DFT results

Formula  Symmetry  Functional  Result
LiF  -  PET-MAD-S 1.6 (machine-learned potential)  cell volume V (Z = 4) 64.25 Å³; volume per atom 8.031 Å³
monoclinic Ni6FeO7  C2/c  r2SCAN+U  unit-cell volume 521.4 Å³; number of atoms in the cell 56; volume per atom 9.310 Å³